DFT results

r2SCAN gives RhPdSb4 (space group P21/c) a V_zz(Rh) of -3.45 ×10²¹ V/m², a η of the EFG at Rh of 0.43, a V_zz(Pd) of -0.95 ×10²¹ V/m², a η of the EFG at Pd of 0.22, an absolute value of the nuclear quadrupole coupling constant of palladium of 15.1 MHz and a highest nuclear quadrupole resonance frequency of palladium of 4.48 MHz.
HSE06 predicts that the point defect N_i in zircon-type HfSiO4 has a zero-phonon line for electron capture in charge state 0 of 4.17 eV, a d_FC (electron capture, initial charge state 0) of 1.66 eV, an average phonon energy ⟨ħω⟩ for electron trapping at a defect of charge 0 of 80 meV, a lower bound on the HR factor for electron capture at charge 0 of 20.7, a classical electron capture barrier for charge state 0 of 0.94 eV and a PL peak position for radiative electron capture by the 0 charge state of 2.50 eV.
r2SCAN predicts that the (130) β-MoB surface (space group Cmcm) has a surface energy per unit area of 2.77 J m-2.
r2SCAN gives Sc4AsS2 (space group Cmcm) a 3p orbital population per S atom (occupied states) of 4.7 and a barycentre of the filled part of the S 3p band referenced to the Fermi energy of -5.62 eV.
r²SCAN+rVV10 predicts that Ag2SO4(111)/LaCuO2(11-20) has an ideal work of separation (W_sep) of 1.23 J m-2, a shortest nearest-neighbor distance across the interface of 2.23 Å and a dipole potential step across the interface of 1.00 eV.
r2SCAN gives Rb4PtO4 (space group C2/m) a VB1–VB2 splitting in the spin channel of the VBM of 0.21 eV.
r2SCAN gives MgNb2O6 (space group P21/c) a root-mean-square displacement of Mg along one axis at 0 K of 0.052 Å, a root-mean-square displacement of Nb along one axis at 0 K of 0.033 Å and a root-mean-square displacement of O along one axis at 0 K of 0.054 Å.
r2SCAN gives Ni2In2Sb (space group P-3m1) (on the lattice of Au2In2Sb) a lowest Γ-point phonon frequency excluding acoustic modes (imaginary reported as negative) of 27.45 cm⁻¹.
HSE06+BSE predicts that orthorhombic ZnGeN2 (space group Pna21) (+2.25% biaxial strain in the (001) plane, other dimensions held) has a 589 nm refractive index with excitonic contributions included of 2.531. Measurements on ZnGeN2 (Pna21) find a refractive index of 2.34 (film, at 632.8 nm, in the basal plane, TM guided mode, assumed to be n_y).
r2SCAN predicts that La2Pd6Ge (space group R-3m) has a R at λ = 450 nm of 48 %, a R at λ = 550 nm of 51 %, a R at λ = 633 nm of 49 % and a R at λ = 650 nm of 49 %.
PBEsol predicts that In2SiGeO7 (space group Imma) has an orientationally averaged electronic relative permittivity ε_r,∞ of 4.569 and a direction-averaged n(0) of 2.137.
rSCAN gives WSiO4 (space group I41md) (remark: doubtful: it includes the strain energy of another functional's geometry) a formation energy per atom of -2.31 eV atom⁻¹.
r²SCAN+rVV10 predicts that ZrMo2O8(001)/BaMgF4(010) has an ideal work of separation (W_sep) of 0.807 J m-2, a shortest nearest-neighbor distance across the interface of 2.26 Å and a dipole potential step across the interface of 0.526 eV.
r²SCAN+rVV10 predicts that Cu3Al(001)/GaP(110) (remark: this method failed a lab check: work of separation) has an ideal work of separation (W_sep) of 1.44 J m-2.
r²SCAN+U+rVV10 predicts that Cu5CdSi8O20(OH)4 (space group P1) has an exfoliation energy of 15.5 meV/Å².
r²SCAN+rVV10 shifted to the HSE06 gap predicts that SrGdCuTe3 (space group Cmcm) has a long-wavelength index of refraction of 2.88, an optical dielectric constant of 8.29, a real refractive index (589 nm) of 3.35, a birefringence in the long-wavelength limit of 0.082, a birefringence (λ = 589 nm) of 0.183 and an energy at which direct absorption first reaches 1 per micrometre of 1.59 eV.